Computed values

In₂RhBa₆ (#14)
functional: r2SCAN meta-GGA
average partial charge on barium by Bader partitioning: 0.96 e
average partial charge on rhodium by Bader partitioning: -1.73 e
average partial charge on indium by Bader partitioning: -1.89 e

PmLaTl₂S₄ (#10)
functional: r2SCAN+rVV10
average partial charge on thallium by Bader partitioning: 0.60 e
average partial charge on lanthanum by Bader partitioning: 1.90 e
average partial charge on promethium by Bader partitioning: 1.94 e
average partial charge on sulfur by Bader partitioning: -1.26 e